crystal  symmetry  system  method  remark  result
YCu3S3  R-3  -  DFT (r2SCAN)  -  electrons per atom (filled shells, Y 4d) 2.0; electrons per atom (filled shells, Cu 3d) 9.7; band centre from the valence band top (filled shells, Cu 3d) -2.33 eV; electrons per atom (filled shells, S 3p) 4.9; band centre from the valence band top (filled shells, S 3p) -4.34 eV
Fe1 Mo1 V2  Fm$\bar{3}$m, no. 225  -  HSEsol  without LO-TO splitting  highest zone-center phonon frequency 296 cm⁻¹
Ga2 In2 S5 Te1  Cm, no. 8  -  rev-vdW-DF2  -  volume 24 Å³ per atom
Ag1 Ga1 Ni2  P4/mmm, no. 123  -  MACE-MPA-0 (machine-learned potential)  -  lowest optical phonon at the zone centre (negative if imaginary) 97.00 cm⁻¹
Ag2 La3 Pt7  R$\bar{3}$m, no. 166  -  DFT (r2SCAN)  -  electrons per atom (filled shells, Ag 4d) 9.7; band centre from the Fermi level (filled shells, Ag 4d) -5.16 eV
P-1 In4Sn3O12(001) on P4/nmm NaMgAs(001)  -  -  r²SCAN+rVV10  -  work of separation 1.15 J/m²; shortest distance across 2.13 Å; interface dipole 1.99 eV
C2 Mg1 O6 Sr1  R$\bar{3}$, no. 148  -  DFT (r2SCAN)  -  lowest optical phonon at the zone centre (negative if imaginary) 89.28 cm⁻¹; mean electronic relative permittivity 2.614; long-wavelength refractive index (mean over directions) 1.617; birefringence (extraordinary less ordinary index) -0.166
Ca1 Cu1 O3 Sr1  C2/m, no. 12  -  r²SCAN and HSE06  -  strongest infrared line 599 cm-1; strongest infrared line's intensity 528 km/mol; total infrared intensity 3430 km/mol; highest polar longitudinal frequency 675 cm-1
MnFeB  Cmcm  -  DFT (r2SCAN)  -  unscreened plasma energy of free electrons 4.09 eV; least unscreened plasma energy over polarisations 3.40 eV; lowest plasmon 23.79 eV; plasmonic quality −ε1/ε2 at 633 nm 0.06; sunlight absorbed by an opaque piece 41 %; daylight through a 10 nm film 21 %
Be1 Hg1 S2  I$\bar{4}$2d, no. 122  -  hybrid DFT (HSE06)  -  computed band gap 2.5 eV
Ag1 F7 Tl2  Cmmm, no. 65  -  DFT (r2SCAN)  -  hole mass (along c) 29 m_e; hole mass (along b) 42 m_e
Sb3O4F  P21/c  holes  r²SCAN with spin–orbit coupling  -  Seebeck coefficient at 900 K (doping 1e+18 per cm³) 718 μV/K; Seebeck coefficient at 900 K (doping 1e+19 per cm³) 520 μV/K; Seebeck coefficient at 900 K (doping 1e+20 per cm³) 324 μV/K; Seebeck coefficient at 900 K (doping 1e+21 per cm³) 149 μV/K
La3 Na4 O24 Sr1 Ta2 V6  R32, no. 155  -  DFT (r2SCAN)  -  formation energy -2.9 eV per atom
Ti3 Zr4  P6$_{3}$/m, no. 176  -  DFT (r2SCAN)  -  resistivity times mean free path along worst axis 25.0 ×10⁻¹⁶ Ω m²
monazite-type AmPO$_{4}$  -  -  DFT (r2SCAN)  -  energy above hull 0.0 meV/atom; cohesive energy 5.84 eV/atom; density 7.66 g/cm³; formation energy with spin-orbit coupling -3.015 eV/atom
Bi2 Se1 Sn1  P2$_{1}$/m, no. 11  -  r²SCAN+rVV10  -  nearest neighbours (Sn–Se) 2.73 Å; nearest neighbours (Bi–Bi) 3.04 Å
Ge1 S1 Te2 Y4  P2/m, no. 10  -  r²SCAN+rVV10  -  volume 26 Å³ per atom
Pd1 Ti1 Zn1  P4/nmm, no. 129  -  DFT (r2SCAN)  -  quadrupole coupling size (Pd) 118 MHz; highest NQR line (Pd) 35.4 MHz; field gradient Vzz (Zn) -1.84 ×10²¹ V/m²; field gradient's asymmetry (Zn) 0.00; quadrupole coupling size (Zn) 5.42 MHz; highest NQR line (Zn) 1.62 MHz
D03 LaMg$_{3}$  -  -  DFT (r2SCAN)  -  plasma frequency 4.13 eV; rms Fermi velocity 6.02 ×10⁵ m/s; resistivity times mean free path 17.5 ×10⁻¹⁶ Ω m²
Ga1 Rh2 Zn1  P4/mmm, no. 123  -  DFT (r2SCAN)  -  interband ε2 (0.5 eV) 18; interband ε2 (0.75 eV) 15; interband ε2 (1 eV) 16; interband ε2 (1.25 eV) 15; interband ε2 (1.5 eV) 16; interband ε2 (2 eV) 16
Co1 S3 Tl1 Zr1  P2$_{1}$/m, no. 11  -  DFT (r2SCAN)  -  hole mass (along b) 2.0 m_e; hole mass (at 2° from [101]) 25 m_e
S4 Sc5 Si1  I4/m, no. 87  (110)-oriented surface, 17.5 Å thin film  DFT-PBEsol  -  work function 2.8 eV
InGaSb$_{2}$(100) [P$\bar{4}$m2] [zincblende (110)] with a RuB$_{2}$(110) [Pmmn] overlayer  -  -  r²SCAN+rVV10  -  shortest distance across 2.37 Å; interface dipole 1.33 eV
Ag1 Al5 S8  F$\bar{4}$3m, no. 216  -  DFT (r2SCAN)  -  refractive index 2.439
Ba6 O2 Si1 Sn1  P4/mmm, no. 123  -  SevenNet-l3i5 (machine-learned potential)  -  lowest optical phonon at the zone centre (negative if imaginary) -27.09 cm⁻¹
Co1 Cu1 W1  I4mm, no. 107  at the lattice parameters of WRuCu  PBEsol+DMFT  -  largest lasting moment of a d shell in the paramagnet 0.304 μB; largest instantaneous moment of a d shell 1.502 μB; mass enhancement of the quasiparticles 1.200
LaPd4Zn8  I4/mmm  -  DFT (r2SCAN)  -  electrons per atom (filled shells, La 5d) 2.7; band centre from the Fermi level (filled shells, La 5d) -2.56 eV; electrons per atom (filled shells, La 4f) 0.2; band centre from the Fermi level (filled shells, La 4f) -2.31 eV; electrons per atom (filled shells, Pd 4d) 9.5; band centre from the Fermi level (filled shells, Pd 4d) -3.43 eV
Rh4 Sb3 Sr2 Zn1  P$\bar{4}$m2, no. 115  -  DFT (r2SCAN)  -  volume 21 Å³ per atom
In1 K1 Se4 Zn2  I222, no. 23  -  hybrid DFT (HSE06)  -  computed band gap 2.3 eV
GeCl3  R-3  -  PBEsol0  doubtful: the result may owe much to the strain of another method's geometry  reflectance at 589 nm 7.186 %; refractive index at 589 nm 1.732; refractive index at 193 nm 1.833; extinction coefficient at 193 nm 0.200
CaPd2Au4  I4/mmm  -  DFT (r2SCAN)  -  volume 19 Å³ per atom
Ba2Nb2TeO10  Pbca  -  DFT (r2SCAN)  -  bulk modulus 82 GPa